First-principles data

compound	symmetry	case	method	remark	result
In1 P1 S1 Se3	P1	free carriers (electrons)	HSE06+SOC	-	maximum power factor divided by relaxation time at room temperature 4.9 ×10¹⁰ W/(m K² s); maximum power factor divided by relaxation time at 600 K 17 ×10¹⁰ W/(m K² s); maximum power factor divided by relaxation time at 900 K 31 ×10¹⁰ W/(m K² s)
Ag1 Cl6 Li1 Pu1	P3̄1c	-	r²SCAN+U	-	occupied Cl 3p band center relative to the valence band maximum -2.21 eV
ordered ZnSn₀.₇₅Ge₀.₂₅N₂	P1	-	optPBE-vdW	-	computed E_gap 0.63 eV
Cu1 Pd1 Sc1	I4mm	-	r²SCAN+SOC	-	volume per atom 15.8 Å3/atom
Cu1 Pd1 Se2	P1̄	-	hybrid DFT (HSE06)	-	computed E_gap 0.00 eV
calcium metaniobate	P2₁/c	-	DFT (r2SCAN)	-	bulk modulus B0 129 GPa
Ag2 Cr1 Fe1 O4	P3̄m1	-	r²SCAN+U shifted to the HSE06 gap	-	computed energy difference ΔE (absorption onset minus band gap) 0.38 eV; direct-transition absorption onset at α = 10 × 10⁴ cm⁻¹ 3.20 eV; absorption coefficient at 589 nm from direct transitions 0.00 per μm; ideal solar cell efficiency η (thickness L = 0.5 μm, direct absorption) 5.6 %
Bi1 Ga1 Sn1 Sr2	Pmmn	-	r²SCAN+rVV10	-	unscreened plasma energy of the conduction electrons 1.62 eV; minimum unscreened plasma energy over polarizations 0.80 eV; energy of the lowest-lying plasmon 11.67 eV; αs (opaque sample) 57 %; light transmittance τv of a 10 nm layer 29 %; width of the hyperbolic region 0.00 eV
Hf2 O5 S2 Y2	I4/mmm	-	DFT (r2SCAN)	-	in-plane electron effective mass m*ab 0.40 m₀; electron effective mass along the c axis 35 m₀
BiTeBr/PtSe₂ bilayer	-	-	r²SCAN+rVV10	-	Eb 11.52 meV Å⁻²; interlayer separation 3.405 angstrom
Ni2 Pt1 Rh6	C2/m	-	DFT (r2SCAN)	-	average Bader charge of Ni 0.29 e; average Bader charge of Rh -0.04 e; average Bader charge of Pt -0.36 e
Cr2 Pt1 Rh1	I4̄m2	-	DFT (r2SCAN)	-	average Bader volume of Cr 10.3 Å^3; average Bader volume of Rh 16.5 Å^3; average Bader volume of Pt 19.1 Å^3
Ag1 Ba1 In1 Pd1	R3m	-	hybrid DFT (HSE06)	-	electronic DOS in a window of about ±0.2 eV centered on the Fermi energy 0.431 states/eV per atom; mean magnitude of the group velocity on the Fermi surface 7.043 10⁵ m/s
Cu1 Hf6 Sn2	P6̄2m	-	DFT (r2SCAN)	-	σ_abs/V for a small spherical nanoparticle in water at λ = 400–700 nm 17 μm²/μm³; σ_abs/V for a small spherical nanoparticle in water at λ = 700–1350 nm 5.5 μm²/μm³
Ac2 Mn1 S6 Sb1	P2₁/c	-	DFT (r2SCAN)	-	magnetic moment on the manganese atom 4.03 μ_B; magnetic moment on the antimony atom -0.05 μ_B
As1 Sb1 Te3	C2/m	-	HSE06+SOC	-	undoped conductivity σ divided by scattering time τ at room temperature 0.0034 ×10¹⁸ per Ω m s; undoped conductivity σ divided by scattering time τ at 600 K 0.27 ×10¹⁸ per Ω m s; undoped conductivity σ divided by scattering time τ at 900 K 1.5 ×10¹⁸ per Ω m s
C₁₆H₁₂FeN₈	C2/c	-	r²SCAN+rVV10	-	Vzz(Fe) 3.32 ×10²¹ V/m²; Fe-site field-gradient asymmetry parameter 0.82
ordered Hf₀.₅Zr₀.₅STe	P3̄m1	under biaxial strain of +0.5% in the (0001) plane	r²SCAN+rVV10	-	frequency of the lowest Γ-point optical mode (negative values denote imaginary frequencies) 25.26 cm^-1
In1 Ni2 S1 Se2	Cc	-	DFT (r2SCAN)	-	Pugh's ductility index (B/G) 2.59; speed of longitudinal sound waves 4.14 km s⁻¹; shear wave velocity 2.09 km s⁻¹; average speed of sound 2.34 km s⁻¹; Debye temperature 252 K; minimum lattice thermal conductivity 0.60 W m-1 K-1
ordered Ga₀.₇₅Al₀.₂₅P	P4̄3m	interstitial hydrogen (Hᵢ), growth conditions most conducive to defect formation	r²SCAN with HSE06 band edges	-	defect formation energy at mid-gap 2.16 eV
Cu1 Ni1 O4 Pt1	Imma	-	r²SCAN+U	-	magnitude of the Cu spin magnetic moment with spin-orbit coupling 0.47 μ_B; magnitude of the Ni spin magnetic moment with spin-orbit coupling 1.57 μ_B; total spin magnetic moment with spin-orbit coupling 1.01 μB per formula unit
Br2 I1 La1	Cmc2₁	-	CHGNet 0.3.0+D3(BJ) (machine-learned potential)	doubtful: it relaxed to a cell whose proportions differ from the given one's by over 8%	frequency of the lowest Γ-point optical mode (negative values denote imaginary frequencies) 31.88 cm^-1
Tl3In3WO12	R3	neutral O vacancy, O-rich	DFT (r2SCAN)	-	E_f 2.03 eV
Sn(100) on ZnTiO3(10−14) (ilmenite structure)	-	-	r²SCAN+rVV10	-	interface spacing 2.13 angstrom